| compound | space group | theory | result |
|---|---|---|---|
| Rh3Pd | I4/mmm, #139 | GGA-PBEsol | unit cell volume 109.9 Å³; number of formula units Z 2 |
| strontium fluoroberyllate | I4_1/amd, #141 | r²SCAN | unit cell volume 329.5 Å³; number of atoms in the cell 24 |
| LiSn3Se4 | I4/mmm | r2SCAN+rVV10 | unit cell volume (16 atoms) 392.3 Å³ |
| orthorhombic CaCl2 | Pnnm | GGA-PBE | unit cell volume 173.7 Å³; number of atoms in the cell 6; volume per atom 28.95 Å³ |
| MgZnAl | P-62m, #189 | r²SCAN | unit cell volume (Z = 3) 156.2 Å³; volume per atom 17.36 Å³ |
| BiCr3Se6 | C2/m, #12 | r2SCAN+rVV10 | unit cell volume (20 atoms) 471.8 Å³ |
| Y2PdCdSn4 | P4/mmm, #123 | GGA-PBEsol | unit cell volume (Z = 1) 179.5 Å³; volume per atom 22.44 Å³ |
| NdPt2 | Fd-3m, #227 | r2SCAN+rVV10 | unit cell volume 460.8 Å³; number of atoms in the cell 24; volume per atom 19.20 Å³ |
| YMgAgGa | F-43m, #216 | r²SCAN | unit cell volume (Z = 4) 329.1 Å³; volume per atom 20.57 Å³ |
| ZrTi2RuN4 | R3m, #160 | r²SCAN | unit cell volume (hexagonal axes, Z = 3) 245.8 Å³ |
| WGe2 | I4/mmm | GGA-PBEsol | unit cell volume 89.57 Å³; number of atoms in the cell 6 |
| Cs4Ge(P2Se6)2 | Pca2_1, #29 | HSEsol | unit cell volume (84 atoms) 2760 Å³ |
| Ca2TiGeO6 | I4/m, #87 | r²SCAN | unit cell volume 216.4 Å³; number of formula units Z 2 |
| Y2GeO4(CO3) | P-1, #2 | r²SCAN | unit cell volume 262.7 Å³; number of atoms in the cell 22; volume per atom 11.94 Å³ |
| Ti2Co4CuRh | P4/mmm, #123 | PET-OMat-S (machine-learned potential) | unit cell volume 194.1 Å³; number of atoms in the cell 16 |
| inverse Heusler Fe2CoGa | - | r2SCAN0 | unit cell volume 208.2 Å³; number of atoms in the cell 16; volume per atom 13.01 Å³ |
| cubic barium fluoride | Fm-3m, #225 | DFT-LDA | unit cell volume 222.6 Å³; number of formula units Z 4 |
| SmCr4Al8 | I4/mmm, #139 | r²SCAN | unit cell volume 426.7 Å³; number of atoms in the cell 26 |
| Ag3Zn5 | Cmmm, #65 | r²SCAN | unit cell volume (Z = 2) 243.0 Å³ |
| strontium orthogermanate | P2_1/c, #14 | r²SCAN | unit cell volume 417.2 Å³; number of formula units Z 4 |
| ZrTiSn2Se8 | P2/m, #10 | DFT-LDA | unit cell volume 281.8 Å³; number of atoms in the cell 12 |
| SrLa5Ag6 | Cmmm, #65 | r²SCAN | unit cell volume (24 atoms) 672.0 Å³ |
| NiNa2CuO4 | P2/m, #10 | r²SCAN | unit cell volume 79.98 Å³; number of formula units Z 1; volume per atom 9.998 Å³ |
| CsCl-type SmRh | - | r²SCAN | unit cell volume 42.04 Å³; number of atoms in the cell 2 |
| BaLa2SnO6 | R-3 | SG4 | unit cell volume (hexagonal axes, Z = 3) 500.4 Å³; volume per atom 16.68 Å³ |
| lead sesquioxide | P2_1/c, #14 | r²SCAN | unit cell volume (Z = 4) 312.6 Å³; volume per atom 15.63 Å³ |
| SrCdSiS4 | Ama2, #40 | r²SCAN | unit cell volume (28 atoms) 676.8 Å³ |
| CuInSn | Ima2 | r2SCAN+rVV10 | unit cell volume 236.3 Å³; number of formula units Z 4 |
| Li2SrNb2O7 | I4/mmm | GGA-PBE | unit cell volume (Z = 2) 290.0 Å³ |
| TiMnCoGe | F-43m, #216 | GGA-PBEsol | unit cell volume 189.4 Å³; number of atoms in the cell 16 |
| Gd2Pd4SiGe3 | Amm2 | HSE | unit cell volume 362.2 Å³; number of formula units Z 2; volume per atom 18.11 Å³ |
| K2Na2OCl2 | I4/mmm | r²SCAN | unit cell volume (14 atoms) 367.7 Å³; volume per atom 26.27 Å³ |